Cs2AgGaCl6 (Fm-3m) by r²SCAN+rVV10 → convex hull distance ΔE_hull 11 meV per atom, E_coh per atom 3.27 eV atom⁻¹, ρ_calc 4.13 g/cm^3
Ni3CuZn4 (P4/mmm), (110) surface, no spin by r²SCAN → workfunction 4.58 eV
CuPtRhS4 (Imma), electrons by r²SCAN+SOC (remark: The undoped crystal's own electrons and holes change the coefficient by 10 μV/K or more up to 10¹⁸ per cm³ at 600 K and up to 10¹⁹ at 900 K, and the second set's often at heavier doping and lower temperature too. Those values hang on the gap, and on giving electrons and holes the same relaxation time. r2SCAN usually makes a gap too narrow. HSE06 gives these bands a gap of 1.32 eV) → Seebeck coefficient S at T = 900 K and doping concentration 1e+18 cm⁻³ -328 μV K⁻¹, Seebeck coefficient S at T = 900 K and doping concentration 1e+19 cm⁻³ -376 μV K⁻¹, Seebeck coefficient S at T = 900 K and doping concentration 1e+20 cm⁻³ -308 μV K⁻¹, Seebeck coefficient S at T = 900 K and doping concentration 1e+21 cm⁻³ -140 μV K⁻¹
Sc2In3 (Fdd2) by r²SCAN → electric field gradient (EFG) Vzz at scandium nuclei -0.67 ×10²¹ V/m², η of the EFG at Sc 0.20, magnitude of e²qQ/h at the Sc site 3.59 MHz, highest zero-field quadrupole resonance frequency of the Sc nuclei 0.766 MHz